Calculated properties

At the LAK level, tetragonal BaY2O2 (barium yttrium oxide) (I4/mmm) shows a unit cell volume (10 atoms) of 301.0 Å³.

At the PBEsol level, Zn2GeHfO6 (R3) shows a unit cell volume (hexagonal axes, 30 atoms) of 319.5 Å³.

According to SOGGA11, In3GaPAs3 (Amm2) has a unit cell volume of 426.9 Å³, a number of atoms in the cell of 16 and a volume per atom of 26.68 Å³.

According to PBEsol, triclinic C1 Cs1 N4 O2 (P-1) has a unit cell volume of 246.5 Å³, a number of formula units Z of 2 and a volume per atom of 15.41 Å³.

At the r2SCAN+SOC level, monoclinic Al2 Cs2 P2 S1 (C2/m) shows a unit cell volume (14 atoms) of 391.7 Å³ and a volume per atom of 27.98 Å³.

At the LDA level, monoclinic Au1 Cu1 In2 Se2 Te2 (C2) shows a unit cell volume of 449.4 Å³, a number of formula units Z of 2 and a volume per atom of 28.09 Å³.

At the MEAM (force field) level, tetragonal Ti4Co intermetallic (I4/m) (remark: doubtful: it relaxed to a cell whose proportions differ from the given one's by over 8%) shows a unit cell volume of 154.5 Å³ and a number of atoms in the cell of 10.

At the MACE-MPA-0 (machine-learned potential) level, Ga3AlN3As (Cm) shows a unit cell volume (16 atoms) of 219.6 Å³ and a volume per atom of 13.73 Å³.

At the r2SCAN+rVV10 level, triclinic Br1 Cl1 (P-1) shows a unit cell volume (16 atoms) of 490.2 Å³.

According to PBEsol, hexagonal CaPd2Ga3 intermetallic (P6/mmm) has a unit cell volume of 104.5 Å³, a number of atoms in the cell of 6 and a volume per atom of 17.42 Å³.

At the rev-vdW-DF2 level, monoclinic Ge1 Pt1 Si1 V1 (Pm) shows a unit cell volume (Z = 2) of 123.5 Å³ and a volume per atom of 15.43 Å³.

According to r²SCAN, rhombohedral Zr2Mo3Ir intermetallic (R-3m) has a unit cell volume (hexagonal axes) of 319.8 Å³ and a number of formula units Z of 3.

According to PBE0, cubic Rb2HgBeF6 (rubidium mercury beryllium fluoride) (Fm-3m) has a unit cell volume of 561.6 Å³, a number of formula units Z of 4 and a volume per atom of 14.04 Å³.

At the r²SCAN level, hexagonal TiAs (titanium arsenide) (P63/mmc) shows a unit cell volume (Z = 4) of 138.2 Å³.

According to MACE-MPA-0 (machine-learned potential), CaIn2Si2O8 (P-3c1) has a unit cell volume of 398.4 Å³ and a number of formula units Z of 2.

According to HSE06, ZrTa2PdZn2 (I4mm) has a unit cell volume (Z = 4) of 406.9 Å³.